Computed values

Formula; Symmetry; System; Method; Remark; Result; measured
Ba3 La1 O4; C2/m, monoclinic; -1.5% (001) biaxial strain; SevenNet-0 (machine-learned potential); -; minimum optical phonon frequency ω_min at the Γ point (imaginary modes negative) 55.65 1/cm; -
Al2 As1 Bi1 Te4; P2/m, monoclinic; -; r2SCAN; -; minimum optical phonon frequency ω_min at the Γ point (imaginary modes negative) -100.2 1/cm; -
Ga4 Mn2 Sc1; I4/mmm, tetragonal; -; PBEsol; -; minimum optical phonon frequency ω_min at the Γ point (imaginary modes negative) 94.37 1/cm; -
Na1 Sc1 Te2; P6_3/mmc, hexagonal; -; PBEsol; -; minimum optical phonon frequency ω_min at the Γ point (imaginary modes negative) 24.08 1/cm; -
1T-platinum(IV) selenide; P-3m1, trigonal; with the lattice vectors of CrSe2; rVV10; -; minimum optical phonon frequency ω_min at the Γ point (imaginary modes negative) 164.5 1/cm; -
Al2PAs; Pmc21; -; PBEsol; -; "minimum optical phonon frequency ω_min at the Γ point (imaginary modes negative) 70.00 1/cm; lattice thermal conductivity at room temperature, averaged over x, y and z 37.34 W m-1 K-1; directionally averaged lattice thermal conductivity at room temperature without isotope scattering 37.34 W m-1 K-1"; -
inverse Heusler Fe2CoSi; F-43m, cubic; +1.5% (001) biaxial strain; PBEsol; -; minimum optical phonon frequency ω_min at the Γ point (imaginary modes negative) 259.7 1/cm; -
SrMgZnSi2; I-4m2; -; HSE06; -; minimum optical phonon frequency ω_min at the Γ point (imaginary modes negative) 88.42 1/cm; -
Co3 In3 Ni2 Pd4; P3m1, trigonal; -; PET-OMat-S (machine-learned potential); -; minimum optical phonon frequency ω_min at the Γ point (imaginary modes negative) 30.22 1/cm; -
Sc1 Sn1 Zr4; Cmmm, orthorhombic; -; PBEsol; -; minimum optical phonon frequency ω_min at the Γ point (imaginary modes negative) 101.8 1/cm; -
In2Sc3N5; C2/m; on the lattice of Y2Sc3N5; LC-ωPBE; -; minimum optical phonon frequency ω_min at the Γ point (imaginary modes negative) 112.0 1/cm; -
hexagonal yttrium(III) oxide; P-3m1, trigonal; +1.6% (0001) biaxial strain; PBEsol; -; "minimum optical phonon frequency ω_min at the Γ point (imaginary modes negative) 140.2 1/cm; average ε_∞ 4.520; isotropically averaged refractive index n(λ → ∞) 2.126; double refraction (n_e − n_o) -0.026"; unstrained Y2O3 (Ia-3): electronic permittivity 3.72 (square of refractive index), refractive index 1.92 (at 589 nm)
Mn4 Nb1 Ti1; F-43m, cubic; -; r2SCAN; doubtful; minimum optical phonon frequency ω_min at the Γ point (imaginary modes negative) 168.2 1/cm; -
MgScTa; I4mm; -; PBEsol; -; minimum optical phonon frequency ω_min at the Γ point (imaginary modes negative) 142.3 1/cm; -
Al2O3; R3m; -1.5% biaxial strain in the (0001) plane; r2SCAN; -; "minimum optical phonon frequency ω_min at the Γ point (imaginary modes negative) 237.8 1/cm; lattice thermal conductivity at room temperature, averaged over x, y and z 21.43 W m-1 K-1; 300 K lattice thermal conductivity (LTC) transverse to the c axis 21.54 W m-1 K-1; c-axis component of the lattice thermal conductivity tensor at room temperature 21.21 W m-1 K-1; directionally averaged lattice thermal conductivity at room temperature without isotope scattering 21.45 W m-1 K-1"; "unstrained Al2O3 (alumina): thermal conductivity 35 W/(m K); unstrained Al2O3 (corundum, R-3c): thermal conductivity 0.3 W/(cm K) (in the basal plane, 298 K); unstrained Al2O3 (sapphire, R-3c): thermal conductivity 0.42 W/(cm K) (single crystal, along c)"
As1 Co4 Ni4 P3; I4mm, tetragonal; under an applied pressure of 10 GPa; r2SCAN; -; minimum optical phonon frequency ω_min at the Γ point (imaginary modes negative) 66.54 1/cm; -
ZnTiO3; Cmc21; -; SevenNet-0+D3(BJ) (machine-learned potential); -; minimum optical phonon frequency ω_min at the Γ point (imaginary modes negative) 44.34 1/cm; -
ordered Sn0.5Ge0.5Se2; C2, monoclinic; uniaxial [100] strain of -3%, laterally clamped; PET-OMat-S (machine-learned potential); -; minimum optical phonon frequency ω_min at the Γ point (imaginary modes negative) 43.50 1/cm; -
Sc2O2ClBr; P4mm; -; PBEsol; -; "minimum optical phonon frequency ω_min at the Γ point (imaginary modes negative) 41.91 1/cm; average ε_∞ 4.540; isotropically averaged refractive index n(λ → ∞) 2.131; double refraction (n_e − n_o) -0.309"; -
distrontium copper trioxide (Sr2CuO3); Immm, orthorhombic; -2% (010) biaxial strain; PET-OMAD-S (machine-learned potential); -; minimum optical phonon frequency ω_min at the Γ point (imaginary modes negative) 122.0 1/cm; -
Ca1 Ni2 P4; I4/mmm, tetragonal; -; SevenNet-0 (machine-learned potential); -; minimum optical phonon frequency ω_min at the Γ point (imaginary modes negative) 57.35 1/cm; -
Cr1 N3 Nb1 V1; I4mm, tetragonal; -; SevenNet-0 (machine-learned potential); doubtful: it relaxed to a cell whose proportions differ from the given one's by over 8%; minimum optical phonon frequency ω_min at the Γ point (imaginary modes negative) 68.29 1/cm; -
Ag2 Br3 Cs1; Immm, orthorhombic; -; HSE06; -; minimum optical phonon frequency ω_min at the Γ point (imaginary modes negative) 24.42 1/cm; -
lead metaantimonate (PbSb2O6); C2/m, monoclinic; with the lattice vectors of PbV2O6; MACE-MPA-0 (machine-learned potential); doubtful: it relaxed to a cell whose proportions differ from the given one's by over 8%; minimum optical phonon frequency ω_min at the Γ point (imaginary modes negative) 42.57 1/cm; -
Heusler NbRu2Ga; Fm-3m, cubic; -; PBEsol; -; minimum optical phonon frequency ω_min at the Γ point (imaginary modes negative) 190.5 1/cm; -
Ru1 Ti2; P-3m1, trigonal; -; MACE-MPA-0 (machine-learned potential); -; minimum optical phonon frequency ω_min at the Γ point (imaginary modes negative) 156.4 1/cm; -
B2 MnPd; -; +3.6% [110]/[001] shear strain; r2SCAN; not the ground state; minimum optical phonon frequency ω_min at the Γ point (imaginary modes negative) 189.6 1/cm; -
MnSb2; Pnnm; -; HSE06; doubtful: it relaxed to a cell whose proportions differ from the given one's by over 8%; minimum optical phonon frequency ω_min at the Γ point (imaginary modes negative) 35.69 1/cm; -
As2 Bi1 Ca3 H3 Zn3; R3, rhombohedral; with the lattice vectors of Ca3Zn3BiSb2H3; r2SCAN; -; minimum optical phonon frequency ω_min at the Γ point (imaginary modes negative) 60.39 1/cm; -
Co1 Ta2; I4/mcm, tetragonal; (110) plane strained biaxially by +2%, remaining dimensions unchanged; r2SCAN; -; minimum optical phonon frequency ω_min at the Γ point (imaginary modes negative) 79.65 1/cm; -
Cu3Au-type TaIr3; -; -; r2SCAN; -; minimum optical phonon frequency ω_min at the Γ point (imaginary modes negative) 125.6 1/cm; -
Tl2ZrF6; P-3m1; at 2.5 GPa; SOGGA; -; "minimum optical phonon frequency ω_min at the Γ point (imaginary modes negative) 45.74 1/cm; average ε_∞ 3.284; isotropically averaged refractive index n(λ → ∞) 1.812; double refraction (n_e − n_o) -0.047"; -